First-principles data

With r²SCAN, we obtain for monoclinic Sr<sub>2</sub>SiS<sub>4</sub> (P2<sub>1</sub>/m, No. 11) an inverse absorption coefficient α⁻¹ at 30.4 nm from time-dependent density functional theory of 62.8 nm, an inverse absorption coefficient α⁻¹ at 58.4 nm from time-dependent density functional theory of 15.9 nm, a 30.4 nm reflectivity calculated with time-dependent DFT of 0.59 %, a 58.4 nm reflectivity calculated with time-dependent DFT of 3.6 % and a ratio of the absorption depth at 30.4 nm to that at 58.4 nm of 3.9.